DFT results

- Y₂MnSnO₆ [R3]: r2SCAN+U total spin moment per formula unit 0.00 μB
- BiGaS₃ [Pcca]: r2SCAN+rVV10 magnetic moment 0.00 μB/formula unit
- NaBi(CO₃)₂ [Pmc2₁]: DFT-HSE06 total spin moment per formula unit 0.00 μB
- Ba₂CuTi₂F₁₄ [C2/c]: DFT-r2SCAN net moment per formula unit 1.00 μB